In on Sn's site in SnB2O3F2 (P31m) was studied in r2SCAN+rVV10 with HSE06 band edges, where its unpaired-electron count n_unp at a net charge of +1 equals 0.00, its unpaired-electron count n_unp at a net charge of 0 equals 1 and its unpaired-electron count n_unp at a net charge of -1 equals 0.00.
Within r2SCAN with HSE06 band edges, Zr on In's site in corundum-type In2O3 (R-3c) (remark: Its formation energy is below zero at every Fermi level, so either the crystal takes up this defect in bulk, or a competing phase that would limit it isn't listed) is found to have an ε(+/0) − E_v of 2.72 eV and an E_c − ε(+/0) of 0.02 eV.
Within HSE06, chlorine substituting for sulfur (Cl_S) in triclinic MgMo3S4 (P-1) (Wyck. 2i, x/a = 0.21, y/b = 0.67, z/c = 0.2) is found to have an ε(+/−) − E_v of 1.65 eV and an E_c − ε(+/−) of 0.24 eV.
Within r2SCAN+rVV10, recoil-free γ-ray resonance absorption by neptunium-237 in monoclinic K2Np2PuSe6 (C2/m) is found to have a Np isomer shift δ (vs. NpAl2) of 15 mm/s.
tetragonal V4Zn5 (I4/mmm) was studied in r²SCAN, where its pressure derivative of the highest mode frequency equals 5.5 cm-1/GPa, its mode gamma of the highest-energy phonon equals 2.08, its minimum mode Grüneisen parameter γ_min (ω ≥ 50 cm-1) equals 0.69 and its B_0 equals 115 GPa.
Within r2SCAN+rVV10, TaO2(CO2)2 (C2/m) is found to have a total magnetic moment per atom of 0.11 μ_B/atom.
mixed-valence perovskite CsAuBr3 was studied in HSEsol, where its theoretical band gap equals 1.22 eV. Experiment gives it an optical gap of 1.6 eV (distorted perovskite, optical reflectivity).
NaGaF4 (Pbcn) was studied in r²SCAN, where its average electron effective mass equals 0.59 mₑ.
Within GGA-PBEsol, tetragonal ordered Sn0.5Ge0.5Se2 (P-42c) is found to have a C13 of 23.95 GPa, a C33 of 34.78 GPa, a C44 of 18.47 GPa, a polycrystalline Poisson's ratio ν (Hill average) of 0.318, a longitudinal sound velocity v_l (polycrystalline) of 2.588 km s⁻¹ and an isotropic aggregate V_S of 1.337 km s⁻¹.
T′-neodymium cuprate (geometry: r2SCAN+U) was studied in HSE06 (remark: 4f levels left out), where its theoretical band gap equals 2.33 eV.
Within r²SCAN, Ni4Pt (Imma) is found to have a Ni spin moment magnitude (with SOC) of 0.85 μ_B, a Pt spin moment magnitude (with SOC) of 0.34 μ_B and a total spin moment M_spin with spin–orbit coupling (SOC) of 3.45 μB per formula unit.
tetragonal Mg2AgSn (P4/mmm) was studied in r²SCAN, where its real part of the dielectric constant at a wavelength of 633 nm equals -20 and its imaginary dielectric function ε_2(633 nm) equals 17.
amorphous Sn26.1Al5.9Ga2.8O65.2 was studied in r²SCAN (remark: a learned potential made the glass), where its static k value equals 13.975.
Within HSE06, the calcium–nitrogen complex (Ca_Hf–N_O) in monoclinic hafnium oxide (P2_1/c) (remark: the host may rearrange around Ca_Hf–N_O(+4); Ca_Hf–N_O(+4) may not be converged; the host may rearrange around Ca_Hf(0)) is found to have a binding energy of the complex (energy cost of separating the pair) for Ca_Hf× + N_O•••• -> (Ca_Hf–N_O)•••• of 1.86 eV.
LaSc2Au4Zn (R-3m) was studied in r²SCAN, where its La 5d orbital occupancy per atom equals 2.2, its occupied La 5d band center relative to the Fermi level equals -2.22 eV, its La 4f orbital occupancy per atom equals 0.2, its occupied La 4f band center relative to the Fermi level equals -2.21 eV, its Sc 3d orbital occupancy per atom equals 1.9 and its occupied Sc 3d band center relative to the Fermi level equals -2.46 eV.
Within r2SCAN+rVV10, P6_3/mmc Ti(0001) deposited on Pnma BaSi2O5(100) is found to have a smallest cross-interface atomic separation of 2.05 Å and an interfacial dipole of 4.19 eV.
Within HSE06, the (110) surface of CaAgGe2 (Pnma) (9.2 Å film) (remark: doubtful) is found to have an electronic density of states near the Fermi level (within about 0.2 eV) of 0.244 states/eV per atom.
Within r²SCAN, cubic Zr2MnRu (Fm-3m) is found to have an interband ε_2 at 3 eV of 15 and an interband ε_2 at 5 eV of 13.
Within GGA-PBEsol, monoclinic Sc3GeTe2 (C2/c) is found to have an electronic density of states near the Fermi level (within about 0.4 eV) of 0.399 states/eV per atom, a shear modulus (VRH average) of 44.46 GPa, an aggregate Young's modulus Y (VRH) of 110.8 GPa, a polycrystalline Poisson's ratio ν (Hill average) of 0.246, a longitudinal sound velocity v_l (polycrystalline) of 4.877 km s⁻¹ and an isotropic aggregate V_S of 2.830 km s⁻¹.
monoclinic La2Ag2Zn3 (C2/m) was studied in r²SCAN, where its R(450 nm) equals 59 %, its R(550 nm) equals 61 %, its R(633 nm) equals 64 % and its R(650 nm) equals 65 %.
tetragonal BaZn2GaGe (I-4m2) was studied in r²SCAN, where its heat of formation equals -0.36 eV per atom.
Within r²SCAN, Ta3Fe8Pt (R3m) is found to have a V/N of 13.2 Å³/atom.
Within r²SCAN, tetragonal Co2WAl (P4/mmm) is found to have a λ at the reflectance dip of 450 nm and a reflectance at the dip minimum of 48 %.
Within r2SCAN shifted to the HSE06 gap, trigonal PbPa2O6 (P-3m1) is found to have a RI (long-wavelength limit) of 2.28, an ε_inf of 5.19, a n(589 nm) of 2.35, a birefringence Δn at long wavelengths of 0.120, a birefringence Δn at 589 nm of 0.130 and an Abbe number V_d of 23.
rhombohedral K4La3CeTe8 (R-3m) was studied in r2SCAN+rVV10, where its saturation magnetic polarisation J_s equals 0.019 T.
orthorhombic SrLaIn6 (Pmm2) was studied in r²SCAN, where its abs. cross section per particle volume (small sphere in water, 400–700 nm) equals 13 μm²/μm³ and its abs. cross section per particle volume (small sphere in water, 700–1350 nm) equals 3.5 μm²/μm³.
Rb2PdSSe (Imm2) was studied in LDA, where its lowest zone-center optical phonon frequency (negative if imaginary) equals 58.90 1/cm.
amorphous Ta0.6Hf0.4O2.3 on GaAs was studied in dielectric-dependent PBE0 (remark: a learned potential made the glass; this method failed its lab check), where its theoretical band gap of the dielectric equals 5.632 eV.
Within r²SCAN, orthorhombic ScIr6Al5 (Immm) is found to have an unscreened free-carrier plasma energy ħω_p of 3.41 eV, a lowest unscreened intraband plasma energy over electric-field directions of 3.22 eV, an energy of the lowest-lying plasmon of 20.07 eV, a fraction of incident sunlight absorbed by an opaque specimen of 50 %, a light transmittance τ_v of a 10 nm layer of 30 % and a width of the hyperbolic region of 0.00 eV.
monoclinic Tm2Mo3Si4 (P2_1/c) was studied in r²SCAN, where its CIE 1976 lightness equals 75, its CIELAB red-green coordinate a* equals 0.00, its CIELAB b* (+ yellow, − blue) equals 0.00 and its chroma C* equals 0.00.
Within r²SCAN, monoclinic InCr5Se8 (Cm) is found to have a hole effective mass at 16° from [10−1] of 0.72 mₑ, a hole effective mass along the b axis of 2.3 mₑ and a hole effective mass at 24° from [101] of 5.9 mₑ.
cubic Cu6CrO8 (Pm-3) was studied in r2SCAN with spin–orbit coupling, where its m_orb(Cu) for M ∥ [111] equals 0.029 μ_B, its m_orb(Cr) for M ∥ [111] equals -0.024 μ_B, its m_orb(Cu) for M ∥ [2 −1 −1] equals 0.032 μ_B and its m_orb(Cr) for M ∥ [2 −1 −1] equals -0.024 μ_B.